| crystal | space group | theory | result |
|---|---|---|---|
| Ir₄BiAs₃S₄ | R3, no. 146 | PBEsol | unit cell volume (hexagonal axes) 607.9 Å³; number of formula units Z 3 |
| LiAgAlInS₄ | I4̄, no. 82 | PBEsol | unit cell volume 344.1 Å³; number of formula units Z 2; volume per atom 21.51 Å³ |
| Sc2VAsO8 | I-4m2 | PET-MAD-S 1.6 (machine-learned potential) | unit cell volume 280.0 Å³; number of formula units Z 2 |
| Mo₂AsP₂ | Cm, no. 8 | r2SCAN | unit cell volume (20 atoms) 321.7 Å³ |
| GaAl5N6 | R32 | PBE | unit cell volume (hexagonal axes, Z = 3) 367.7 Å³ |
| TiSb2O6F2 | P-3 | HSE06+D3 | unit cell volume (11 atoms) 173.7 Å³; volume per atom 15.79 Å³ |
| Rb₂PbBr₂I₂ | I4/mmm, no. 139 | vdW-DF3-opt2 | unit cell volume 620.6 Å³; number of atoms in the cell 14; volume per atom 44.33 Å³ |
| Fe₅B₁₂N₁₂Se₂S₃ | P1, no. 1 | r2SCAN | unit cell volume (68 atoms) 893.5 Å³; volume per atom 13.14 Å³ |
| CaAu | Cmcm, no. 63 | r2SCAN | unit cell volume (Z = 4) 201.7 Å³ |
| Ce₃Pd₃Bi₄ | I4̄3d, no. 220 | vdW-DF3-opt2 | unit cell volume (40 atoms) 993.6 Å³; volume per atom 24.84 Å³ |
| K₂NaLaF₆ | I4/m, no. 87 | PBEsol | unit cell volume (20 atoms) 353.2 Å³; volume per atom 17.66 Å³ |
| Hf2ZrIn9 | Fmmm | PET-OMat-S (machine-learned potential) | unit cell volume 1092 Å³; number of formula units Z 4 |
| Ti₄C₃N | R3̄m, no. 166 | r2SCAN | unit cell volume (hexagonal axes, 24 atoms) 239.3 Å³; volume per atom 9.970 Å³ |
| LiFeSe₂ | Pc, no. 7 | r²SCAN+rVV10 | unit cell volume 182.1 Å³; number of atoms in the cell 8 |
| RbPaO₃ | R3̄, no. 148 | r2SCAN | unit cell volume (hexagonal axes) 602.7 Å³; number of atoms in the cell 30; volume per atom 20.09 Å³ |
| YCo₂BSi | I4mm, no. 107 | TM | unit cell volume 125.8 Å³; number of atoms in the cell 10 |